First-principles data

Crystal	Symmetry	Method	Remark	Result
Sr₆NiI₁₀	P1̄, #2	r²SCAN	-	total magnetic moment per formula unit 0.00 μB
CdAlSbSe	Cc, #9	r²SCAN+rVV10	-	magnetic moment 0.00 μB/formula unit
NaBeN	P4/nmm	r²SCAN+rVV10	-	total spin moment per formula unit 0.00 μB
NaCl-type LuBi	-	r²SCAN+rVV10	-	magnetic moment per formula unit 0.00 μB
Ti3ZnC	Pm-3m	r²SCAN	-	magnetic moment 0.00 μB per formula unit
La₂MnO₄	I4/mmm, #139	HSE12	-	magnetic moment 0.00 μB/formula unit
tetragonal NaBH₄	P4₂/nmc, #137	r²SCAN+rVV10	-	net moment 0.00 μB/formula unit
EuGa₂Se₄	Cccm, #66	r²SCAN+rVV10	-	net magnetic moment 0.00 μB/formula unit
Li₂PdTe	P6₃/mmc, #194	PBE	-	net moment 0.00 μB per formula unit
Sr₃PbSe	Pm3̄m, #221	r²SCAN+rVV10	-	magnetic moment per formula unit 0.00 μB
TlCuSe	P6₃/mmc, #194	r²SCAN+rVV10	-	net magnetic moment 0.00 μB per formula unit
LiMn2Ge3O9	P-1	r²SCAN	another spin order may be lower	net moment per formula unit 9.0 μB
SrBe(CN2)2	Pnma	r²SCAN+rVV10	-	net moment per formula unit 0.00 μB
YFeSi₃	Cmmm, #65	r²SCAN	-	net moment per formula unit 0.00 μB
CuScTiSe2S2	P4122	r²SCAN	-	total spin moment 0.00 μB per formula unit
skutterudite LaRu₄P₁₂	-	HSE06	-	net magnetic moment 0.00 μB/formula unit
magnesite (MgCO₃)	R3̄c, #167	r²SCAN+rVV10	-	total magnetic moment 0.00 μB/formula unit
Ta₄Cr₃WN₈	P6̄m2, #187	MS2	another spin order may be lower	magnetic moment 3.95 μB per formula unit
CaFe2S4	I41/amd	PBEsol	-	total magnetic moment per formula unit 0.00 μB
HfTiV₂Si₂	Pmma, #51	r²SCAN	-	total magnetic moment 0.00 μB/formula unit
UTa₃O₁₀	Fddd, #70	r²SCAN+U	-	magnetic moment per formula unit 1.00 μB
AgCrSe2	R3m	r²SCAN+rVV10	-	total magnetic moment 0.00 μB per formula unit
CeNi₄Zn	P6̄m2, #187	r²SCAN	-	magnetic moment 0.16 μB per formula unit
IrTeCl	R3m	r²SCAN+D4	-	net moment 0.00 μB per formula unit